{"compound": "YIn₃S₆", "space_group": "P2₁/m", "system": "antisite In on the Y sublattice (In_Y)", "method": "r2SCAN with HSE06 band edges", "emission width at 300 K (hole capture at charge -1) [eV]": 0.32}
{"compound": "ZnTi(BO₃)₂", "space_group": "P2₁/c", "system": "Co dopant on a Zn site (Co_Zn)", "method": "r2SCAN with HSE06 band edges", "remark": "further charges may be stable; Its formation energy is below zero at every Fermi level, so either the crystal takes up this defect in bulk, or a competing phase that would limit it isn't listed", "emission width at 300 K (electron capture at charge +1) [eV]": 0.64}
{"compound": "Mg₂Al₂S₅", "space_group": "P3̄m1", "system": "Be dopant on an Al site (Be_Al)", "method": "r2SCAN+rVV10 with HSE06 band edges", "remark": "further charges may be stable", "emission width at 300 K (electron capture at charge 0) [eV]": 0.47}
{"compound": "Zn₂SnSiP₄", "space_group": "I4̄", "system": "P vacancy (V_P)", "method": "r2SCAN with HSE06 band edges", "emission width at 300 K (electron capture at charge +1) [eV]": 0.25}
{"compound": "La₃Ga₅SnO₁₄", "space_group": "P321", "system": "antisite Ga on the Sn sublattice (Ga_Sn)", "method": "r2SCAN with HSE06 band edges", "remark": "By its imaginary polar vibration the perfect crystal would distort at 0 K, and these numbers are for the undistorted form", "emission width at 300 K (electron capture at charge 0) [eV]": 0.67}
{"compound": "Rb₂NaAl₆F₂₁", "space_group": "C2", "system": "F vacancy (V_F), on the 4c site with fractional coordinates (0.14, 0.72, 0.12)", "method": "r2SCAN with HSE06 band edges", "remark": "By its imaginary polar vibration the perfect crystal would distort at 0 K, and these numbers are for the undistorted form", "emission width at 300 K (hole capture at charge 0) [eV]": 0.97}
{"compound": "Ca3B2N4", "space_group": "Pnnm", "system": "Li on Ca's site, site 4g at 0.25 0.24 0", "method": "r2SCAN with HSE06 band edges", "remark": "further charges may be stable", "emission width at 300 K (electron capture at charge 0) [eV]": 0.51}
{"compound": "benitoite-type BaSi₄O₉", "system": "Si vacancy (V_Si), 6k site at (0.45, 0.03, 0.25)", "method": "r2SCAN with HSE06 band edges", "emission width at 300 K (electron capture at charge -1) [eV]": 1.02}
{"compound": "SrCa(CO₃)₂", "space_group": "Pmc2₁", "system": "O vacancy (V_O), at (0.5, 0.15, 0.88) on the 2b Wyckoff position", "method": "r2SCAN with HSE06 band edges", "emission width at 300 K (electron capture at charge +1) [eV]": 1.02}
{"compound": "rock-salt cadmium sulfide", "space_group": "Fm3̄m", "system": "N dopant on a S site (N_S)", "method": "r2SCAN with HSE06 band edges", "emission width at 300 K (hole capture at charge -1) [eV]": 0.31}
{"compound": "rutile (titanium dioxide)", "system": "Co dopant on a Ti site (Co_Ti)", "method": "r2SCAN with HSE06 band edges", "emission width at 300 K (electron capture at charge 0) [eV]": 0.52}
{"compound": "BaB₂Se₄", "space_group": "Cccm", "system": "Se self-interstitial (Seᵢ)", "method": "r2SCAN+rVV10 with HSE06 band edges", "emission width at 300 K (electron capture at charge +2) [eV]": 0.44}
{"compound": "Sr₂GeO₄ (strontium orthogermanate)", "space_group": "P2₁/c", "system": "O vacancy (V_O), Wyckoff 4e, x = 0.33, y = 0.75, z = 0.31", "method": "HSE06", "remark": "further charges may be stable", "emission width at 300 K (electron capture at charge +1) [eV]": 0.69}
{"compound": "orthorhombic silicon disulfide", "system": "Ti dopant on a Si site (Ti_Si)", "method": "r2SCAN+rVV10 with HSE06 band edges", "emission width at 300 K (hole capture at charge -1) [eV]": 0.35}
{"compound": "wurtz-stannite Li₂CdSnS₄", "system": "F dopant on a S site (F_S), Wyckoff site 2a, x = 0, y = 0.34, z = 0.11", "method": "r2SCAN with HSE06 band edges", "remark": "further charges may be stable", "emission width at 300 K (hole capture at charge -1) [eV]": 0.52}
{"compound": "pyrochlore yttrium pyrogermanate", "space_group": "Fd3̄m", "system": "Fe dopant on an Y site (Fe_Y)", "method": "r2SCAN with HSE06 band edges", "emission width at 300 K (hole capture at charge -1) [eV]": 0.61}
{"compound": "InAl₃As₄", "space_group": "P4̄3m", "system": "antisite As on the In sublattice (As_In)", "method": "HSE06", "emission width at 300 K (hole capture at charge 0) [eV]": 0.22}
{"compound": "Al₇BN₈", "space_group": "Cm", "system": "Sn dopant on an Al site (Sn_Al), at (0.34, 0.24, 0.17) on the 4b Wyckoff position", "method": "r2SCAN with HSE06 band edges", "emission width at 300 K (hole capture at charge 0) [eV]": 0.76}
{"compound": "CdSiAsP", "space_group": "I2₁2₁2₁", "system": "P vacancy (V_P)", "method": "r2SCAN with HSE06 band edges", "remark": "further charges may be stable", "emission width at 300 K (electron capture at charge 0) [eV]": 0.28}
{"compound": "InGaO₃ II", "system": "N dopant on an O site (N_O), at (0, 0, 0.25) on the 2b Wyckoff position", "method": "r2SCAN with HSE06 band edges", "emission width at 300 K (hole capture at charge -1) [eV]": 0.66}
{"compound": "GeSiSe3", "space_group": "C2/m", "system": "Se on Si's site", "method": "r2SCAN+rVV10 with HSE06 band edges", "remark": "further charges may be stable", "emission width at 300 K (electron capture at charge -1) [eV]": 0.34}
{"compound": "CaSe₂O₅ (calcium diselenite)", "space_group": "Pbca", "system": "Y dopant on a Ca site (Y_Ca)", "method": "r2SCAN with HSE06 band edges", "emission width at 300 K (hole capture at charge 0) [eV]": 0.73}
{"compound": "Pb3ZrTi2O9", "space_group": "Cm", "system": "Pb on Zr's site", "method": "r2SCAN with HSE06 band edges", "emission width at 300 K (electron capture at charge -1) [eV]": 0.62}
{"compound": "SrBi₂O₄", "space_group": "C2/m", "system": "Ni dopant on a Bi site (Ni_Bi), 4i Wyckoff site with reduced coordinates (0.42, 0, 0.73)", "method": "HSE06", "emission width at 300 K (electron capture at charge 0) [eV]": 0.74}